First-principles data

[r2SCAN+U] WIrSrKO₆ (F4̄3m, no. 216): unit cell volume = 490.4 Å³, number of formula units Z = 4
[r2SCAN+U] Cr(Se2O5)(HSeO3) (P21/c): unit cell volume = 710.3 Å³, number of atoms in the cell = 52
[SevenNet-l3i5 (machine-learned potential)] BaAl2TiO6 (R32): volume of the conventional unit cell (hexagonal axes) = 331.7 Å³, number of atoms in the cell = 30
[PBE] Ga₄In₄Se₆TeS (Amm2, no. 38): unit-cell volume = 867.7 Å³, number of atoms in the cell = 32
[r2SCAN+rVV10] Cr₂FeO₄ (Fd3̄m, no. 227): volume of the conventional unit cell (56 atoms) = 577.4 Å³, volume per atom = 10.31 Å³
[r²SCAN] Os₄Ca₃Si₄ (I4/mmm, no. 139): cell volume = 412.5 Å³, number of formula units Z = 2
[PBEsol] SnHfPb₂O₆ (Pmm2, no. 25): conventional cell volume = 138.7 Å³, number of atoms in the cell = 10
[PET-OMat-S (machine-learned potential)] PtNi2Cu4 (R3m): conventional cell volume (hexagonal axes) = 256.5 Å³, number of atoms in the cell = 21